1. cubic InMn7N2 in Fm-3m: r2SCAN meta-GGA (remark: the magnetic order is undecided) total spin moment 0.00 μB per formula unit
2. trigonal CsFeIO6 in P312: r2SCAN meta-GGA total spin moment 0.00 μB per formula unit
3. Al32O47 in C2: r2SCAN meta-GGA total spin moment per formula unit 0.00 μB
4. monoclinic Co8O32S7Te in Pm: r2SCAN+U net moment 0.00 μB per formula unit
5. monoclinic CdCsSeTe2Tl in Cc: r2SCAN+rVV10 total magnetic moment 0.00 μB/formula unit
6. rhombohedral EuNaSe2 in R-3m: r2SCAN meta-GGA (remark: the magnetic order is undecided) magnetic moment 6.0 μB per formula unit
7. rhombohedral Cl6LiV in R-3: r2SCAN+rVV10 total spin moment per formula unit 0.00 μB
8. cubic AgTi in Pm-3m: PW91 (remark: another spin order may be lower) total magnetic moment per formula unit 1.09 μB